{"compound": "MoSi2-type PdTi₂", "space_group": "I4/mmm, No. 139", "method": "DFT-r2SCAN", "a-axis thermal pressure coefficient at 300 K [MPa/K]": 4.3, "temperature derivative of thermal pressure in the b direction at 300 K [MPa/K]": 4.3, "thermal pressure coefficient along the c axis at 300 K [MPa/K]": 4.9}
{"compound": "ZrCu₂Cs₂S₄", "space_group": "C222, No. 21", "method": "r2SCAN+rVV10", "ΔE_hull [meV/atom]": 44, "cohesive energy per atom [eV atom⁻¹]": 4.39, "ρ [g/cm³]": 4.45}
{"compound": "rubidium hexafluoroscandate", "space_group": "Fm3̄m, No. 225", "method": "DFT-r2SCAN", "number of electrons in occupied 4p states per Rb atom": 6.0, "centroid of the occupied Rb 4p PDOS (E_VBM = 0) [eV]": -7.11, "number of electrons in occupied 3d states per Sc atom": 1.1, "centroid of the occupied Sc 3d PDOS (E_VBM = 0) [eV]": -1.41, "number of electrons in occupied 2p states per F atom": 5.7, "centroid of the occupied F 2p PDOS (E_VBM = 0) [eV]": -0.75}
{"compound": "AlFe₅S₈ (210) surface", "space_group": "F4̄3m, No. 216", "system": "nonmagnetic calculation", "method": "DFT-PBEsol", "surface energy per unit area [J m⁻²]": 1.00}
{"compound": "Ti2WPd", "space_group": "P4/mmm", "method": "DFT-r2SCAN", "elongation of the equilibrium crystal habit": 1, "ECS flatness": 1.23, "mean specific surface energy of the Wulff polyhedron [J m⁻²]": 2.34, "formation energy of a 5 nm nanoparticle [eV atom⁻¹]": -0.065, "Wulff shape sphericity Ψ": 0.96}
{"compound": "Cu₂YTbO₄", "space_group": "P3̄m1, No. 164", "method": "r2SCAN shifted to the HSE06 gap", "index of refraction at 589 nm for light polarized perpendicular to the c-axis": 2.20, "refractive index n_c at 589 nm": 2.02}
{"compound": "RhPtCuS₄", "space_group": "Imma, No. 74", "method": "DFT-r2SCAN", "V_zz(Cu) [×10²¹ V/m²]": 0.175, "(V_xx − V_yy)/V_zz at the Cu site": 0.96, "magnitude of C_Q(Cu) [MHz]": 0.929, "highest nuclear quadrupole resonance frequency of copper [MHz]": 0.531, "V_zz(Rh) [×10²¹ V/m²]": -5.09, "(V_xx − V_yy)/V_zz at the Rh site": 0.33}
{"compound": "ThFeRa₂O₆", "space_group": "Fm3̄m, No. 225", "method": "r2SCAN+U", "magnetisation μ_0M [T]": 0.30, "spin polarisation P(E_F) [%]": 100}
{"compound": "CrCoLa₂O₆", "space_group": "R3̄, No. 148", "method": "r2SCAN+U", "bulk modulus B [GPa]": 188}
{"compound": "Ba₂Sb₂Te₃", "space_group": "R3̄m, No. 166", "method": "HSE06 with spin-orbit coupling", "calculated E_g [eV]": 0.55}
{"compound": "Rh₃Y₅", "space_group": "P1̄, No. 2", "method": "DFT-r2SCAN", "cell volume per atom [A^3/atom]": 24.3}
{"compound": "orthorhombic germanium(IV) sulfide", "system": "Ga at the Ge position, 8a position with (x, y, z) = (0, 0, 0)", "method": "r2SCAN+rVV10 with HSE06 band edges", "remark": "further charges may be stable", "acceptor ionization energy (0/-) [eV]": 1.09, "acceptor level (0/-) below E_c [eV]": 2.44}
{"compound": "La₃SbO₃", "space_group": "C2/m, No. 12", "method": "DFT-r2SCAN", "static relative permittivity": 27.2}
{"compound": "NpMnBa₂S₅", "space_group": "Cmc2₁, No. 36", "method": "r2SCAN+rVV10 shifted to the HSE06 gap", "long-wavelength index of refraction": 2.35, "clamped-ion dielectric permittivity ε(∞)": 5.53, "n at 589 nm": 2.54, "optical anisotropy Δn in the long-wavelength limit": 0.149, "Δn(589 nm)": 0.240, "direct absorption edge (α = 1 μm⁻¹) [eV]": 2.33}
{"compound": "Zr₃C₂N", "space_group": "P3̄m1, No. 164", "method": "MACE-MPA-0 (machine-learned potential)", "C44 [GPa]": 188.6, "Poisson's ratio (Hill)": 0.219, "longitudinal wave speed c_L in a polycrystal [km s⁻¹]": 8.693, "polycrystalline shear wave velocity [km s⁻¹]": 5.214, "Debye temperature (elastic) [K]": 733.4}
{"compound": "RhIr2Ga4", "space_group": "I4/mmm", "method": "DFT-r2SCAN", "formation energy per atom [eV atom⁻¹]": -0.46}